DFT results

With r2SCAN, we obtain for W4Cr (I4/m, No. 87) a reflectance (λ = 450 nm) of 56 %, a reflectance (λ = 550 nm) of 56 %, a reflectance (λ = 633 nm) of 59 % and a reflectance (λ = 650 nm) of 59 %.
With r2SCAN, we obtain for the (01-1) surface of Rb2Pb4O7 (P-1) (ending in 2 Rb over O) a specific surface energy of 0.61 J m⁻².
With HSE06 with spin–orbit coupling, we obtain for positive charge carriers (holes) in disodium chromate (Cmcm, No. 63) a Seebeck coefficient S at T = 900 K and doping concentration 1e+18 cm⁻³ of 834 uV/K, a Seebeck coefficient S at T = 900 K and doping concentration 1e+19 cm⁻³ of 636 uV/K, a Seebeck coefficient S at T = 900 K and doping concentration 1e+20 cm⁻³ of 438 uV/K and a Seebeck coefficient S at T = 900 K and doping concentration 1e+21 cm⁻³ of 244 uV/K.
With r2SCAN, we obtain for LaEuAu2 (P2_1/m, No. 11) a per-atom electron population of the occupied Eu(4f) states of 6.9, an occupied Eu 4f band centre relative to E_F of -0.42 eV, a per-atom electron population of the occupied Au(5d) states of 9.6 and an occupied Au 5d band centre relative to E_F of -4.96 eV.
With r2SCAN, we obtain for La5Co (C2/m, No. 12) a Fermi-level DOS projected onto La 5d orbitals (per eV per La atom) of 0.84, a Fermi-level DOS projected onto La 4f orbitals (per eV per La atom) of 0.094 and a Fermi-level DOS projected onto Co 3d orbitals (per eV per Co atom) of 0.60.
Calculations on amorphous Si0.5Al0.29Hf0.21O1.86 with r2SCAN+rVV10 (remark: a learned potential made the glass) yield a constant-volume specific heat (harmonic approximation, 500 K) of 0.655 J/(g K) and a constant-volume specific heat (harmonic approximation, 600 K) of 0.692 J/(g K).
With r2SCAN+U+rVV10 shifted to the HSE06 gap, we obtain for Li2CaMoCl8 (P-1) a refractive index at 589 nm at 46° to the c axis of 1.87, a 589 nm refractive index along an indicatrix axis inclined at 26° to a of 2.07 and a n (λ = 589 nm, E at 27° to b) of 2.28.
With r2SCAN, we obtain for La2Au6Ga (P-3m1, No. 164) a calculated band gap E_g of 0.00 eV.
Calculations on Be4Se3O (Amm2, No. 38) with r2SCAN+D3(BJ) yield an effective mass of electrons of 0.41 m₀.
With r2SCAN, we obtain for Ba3SrCa4 (Im-3m, No. 229) a net magnetization of 0.03 μ_B/atom.
Calculations on Sc2CuGe (P2_1/m, No. 11) with r2SCAN yield a Cu magnetic moment of 0.04 Bohr magnetons.
Calculations on Mg4Bi3 (I-43d, No. 220) with r2SCAN+rVV10 yield a per-atom electron population of the occupied Bi(6s) states of 1.9, an occupied Bi 6s band centre relative to E_F of -10.82 eV, a per-atom electron population of the occupied Bi(6p) states of 4.6 and an occupied Bi 6p band centre relative to E_F of -2.36 eV.
Calculations on MoRu3 (I4/mmm) with r2SCAN yield a basal-plane resistivity due to electron-phonon scattering at 300 K of 15.32 μΩ cm, a ρ_c (phonon-limited, 300 K) of 12.85 μΩ cm, an electron-phonon coupling parameter of 0.707 and a mean free path l_e of conduction electrons at 300 K of 5.195 nm.
Calculations on WSi2 on a GaN(000-1) substrate with r2SCAN with HSE06 band edges (remark: this method failed its lab check) yield a Schottky barrier to the conduction band of -0.19 eV and a Schottky barrier to the valence band of 3.34 eV.
Calculations on positive charge carriers (holes) in half-Heusler niobium iron antimonide with HSE06 with spin–orbit coupling yield a Seebeck coefficient S at T = 300 K and doping concentration 1e+18 cm⁻³ of 657 uV/K, a Seebeck coefficient S at T = 300 K and doping concentration 1e+19 cm⁻³ of 460 uV/K, a Seebeck coefficient S at T = 300 K and doping concentration 1e+20 cm⁻³ of 266 uV/K and a Seebeck coefficient S at T = 300 K and doping concentration 1e+21 cm⁻³ of 101 uV/K.
Calculations on Rb2ThAu2Te4 (C2/m, No. 12) with r2SCAN (remark: doubtful) yield a ⟨ε_∞⟩ of 6.567 and a directionally averaged long-wavelength refractive index of 2.563.
Calculations on Li6HgSn (R-3m) with r2SCAN yield a luminous transmittance of a 10 nm thick film of 56 %, a spectral width of the indefinite-permittivity range of 0.00 eV and an average interband ε₂ between 800 and 2500 nm of 24.
Calculations on Ba3In2AsP3 (Cm, No. 8) with PBEsol yield an alloy formation enthalpy from the C2/m parent compounds Ba3In2As4 and Ba3In2P4 of 11.96 meV atom⁻¹.
Calculations on Sr3TiTa2O9 (C2/m, No. 12) with r2SCAN+U yield a calculated band gap E_g of 0.00 eV.
With r2SCAN+U shifted to the HSE06 gap, we obtain for Ba2Cu2VF12 (P-1, No. 2) a static index of refraction (electronic only) of 1.62, a high-frequency dielectric constant of 2.64, an index of refraction at 589 nm of 1.66, a static electronic birefringence of 0.064, a birefringence value (Δn) at λ = 589 nm of 0.109 and a reciprocal dispersive power of 16.
Calculations on interstitial As in alpha-Si3N4 (P31c) with r2SCAN with HSE06 band edges (remark: further charges may be stable) yield a (3+/2+) defect level above the top of the valence band of 0.81 eV, a (3+/2+) defect level below the bottom of the conduction band of 5.32 eV, a (2+/1+) defect level above the top of the valence band of 2.13 eV, a (2+/1+) defect level below the bottom of the conduction band of 4.01 eV, a (1+/0) defect level above the top of the valence band of 2.73 eV and a (1+/0) defect level below the bottom of the conduction band of 3.40 eV.
Calculations on BaPdPtAl5 (Imm2, No. 44) with r2SCAN yield a worst-axis resistivity scaling figure of merit ρ_0 × λ of 24.9 ×10⁻¹⁶ Ω m².
Calculations on Cs2ScI5 (I4mm, No. 107) with r2SCAN+rVV10 yield a m_h* (ab plane) of 1.2 m₀ and an effective hole mass along the crystallographic c axis of 2.5 m₀.
With HSE06+D3(BJ), we obtain for HfSnS2Se2 (Cm, No. 8) an atomic volume of 23.2 A^3/atom.